r²SCAN+U predicts that orthorhombic FePtO₄ (iron platinum oxide) (Cmmm, orthorhombic) has a distance to the convex hull of 21 meV/atom, a density of states at the Fermi energy of 0.41 per eV per atom, a γ_bare of 5.76 mJ/(mol K²), a theoretical density of 8.13 g/cm^3 and a SOC-corrected formation energy of -1.069 eV per atom.
r2SCAN meta-GGA predicts that hexagonal Sc-Mn-Rh compound Sc₂Mn₃Rh (P6₃/mmc, hexagonal) has a distance to the convex hull of 45 meV/atom, a cohesive energy of 4.25 eV per atom, a density of states at the Fermi energy of 0.74 per eV per atom, a γ_bare of 10.50 mJ/(mol K²) and a theoretical density of 5.99 g/cm^3.
r²SCAN+rVV10 gives rhombohedral Y₄As₃ (yttrium arsenide) (R-3m, rhombohedral) a distance to the convex hull of 55 meV/atom, a cohesive energy of 5.31 eV per atom, a density of states at the Fermi energy of 0.38 per eV per atom, a γ_bare of 6.23 mJ/(mol K²) and a theoretical density of 5.19 g/cm^3.
r²SCAN+rVV10 gives simple hexagonal graphite (carbon) (C) a distance to the convex hull of 12 meV/atom, a cohesive energy of 7.70 eV per atom, a density of states at the Fermi energy of 0.015 per eV per atom, a γ_bare of 0.04 mJ/(mol K²) and a theoretical density of 2.15 g/cm^3. As measured, C (graphite, P63/mmc) has a Sommerfeld coefficient of 0.0138 mJ/(mol K²) (single crystal, natural crystal, measured down to 0.4 K, low-temperature calorimetry). As measured, C (hexagonal (graphite), P63/mmc) has a density of 2.25 g/cm³. As measured, C (phase not stated) has a cohesive energy of 7.43 eV per atom (sublimation energy).
r²SCAN+rVV10 predicts that monoclinic Ca-Bi compound CaBi₄ (C2/c, monoclinic) has a distance to the convex hull of 78 meV/atom, a cohesive energy of 2.79 eV per atom, a density of states at the Fermi energy of 0.39 per eV per atom, a γ_bare of 4.60 mJ/(mol K²), a theoretical density of 9.13 g/cm^3 and a SOC-corrected formation energy of -0.294 eV per atom.
first-order quasi-harmonic phonons in HSE06+D3 (with r²SCAN's k-mesh correction) predicts that orthorhombic silver gallium disulfide (AgGaS2) has a HSE06 direction-averaged linear CTE at 300 K of 6.3 ppm/K, a mean linear thermal expansion coefficient from 300 to 1000 K calculated with HSE06 of 7.1 ppm/K, an average Grüneisen parameter at 300 K (HSE06) of 0.76, an isochoric temperature derivative of pressure at 300 K from the HSE06 hybrid functional of 1.34 MPa/K, a Reuss bulk modulus BR at 300 K (HSE06) of 70.1 GPa and a specific heat at constant pressure at 300 K calculated with HSE06 of 90.4 J/(mol K). Measurements on AgGaS2 (I-42d) find a bulk modulus of 66.8 GPa and a heat capacity of 97.6 J/(mol K) (292 K). Measurements on AgGaS2 (chalcopyrite, I-42d) find a linear thermal expansion coefficient of 3.33 10⁻⁶/K (301 K, average over axes, X-ray powder diffraction).
r2SCAN meta-GGA gives Ba2Pd6SiAs (R-3m) a distance to the convex hull of 22 meV/atom, a cohesive energy of 4.36 eV per atom, a density of states at the Fermi energy of 0.42 per eV per atom, a γ_bare of 9.9 mJ/(mol K²) and a theoretical density of 7.91 g/cm^3.
r2SCAN meta-GGA gives tetragonal Nb-Cu compound NbCu (P4/mmm, tetragonal) a softest optical mode frequency at q = 0 (negative if unstable) of 182.2 cm-1, an orientation-averaged linear thermal expansion coefficient αL(300 K) of 9.727 ppm/K, a thermodynamic Grüneisen parameter γth at 300 K of 1.863, an isobaric heat capacity at 300 K of 49.24 J/(mol K) and a 298.15 K entropy of 67.66 J/(mol K).
r2SCAN meta-GGA predicts that tetragonal Ta-Cu-Au compound TaCuAu₄ (P4/mmm, tetragonal) has a distance to the convex hull of 2 meV/atom, a cohesive energy of 4.33 eV per atom, a density of states at the Fermi energy of 0.45 per eV per atom, a γ_bare of 6.42 mJ/(mol K²), a theoretical density of 17.34 g/cm^3 and a SOC-corrected formation energy of -0.084 eV per atom.
r2SCAN meta-GGA predicts that hexagonal SnNbS₂ (tin niobium sulfide) (P6₃/mmc, hexagonal) has a constant-volume heat capacity at 50 K of 26.8 J/(mol K), a constant-volume heat capacity at 100 K of 50.8 J/(mol K), a constant-volume heat capacity at 200 K of 78.8 J/(mol K), a constant-volume heat capacity at 298 K of 89.2 J/(mol K), a constant-volume heat capacity at 600 K of 96.8 J/(mol K) and a constant-volume heat capacity at 1000 K of 98.8 J/(mol K).
PBEsol+DMFT gives hexagonal Ni-In-Bi compound Ni₃In₂Bi (P-6m2, hexagonal) a γ of 6.312 mJ/(mol K²).
r2SCAN meta-GGA predicts that orthorhombic Sc₃GaO (scandium gallium oxide) (Cmcm, orthorhombic) has a vibrational entropy S_vib at T = 50 K of 6.5 J/(mol K), a vibrational entropy S_vib at T = 100 K of 31.5 J/(mol K), a vibrational entropy S_vib at T = 200 K of 86.5 J/(mol K), a vibrational entropy S_vib at T = 298 K of 128.5 J/(mol K), a vibrational entropy S_vib at T = 600 K of 210.5 J/(mol K) and a vibrational entropy S_vib at T = 1000 K of 273.0 J/(mol K).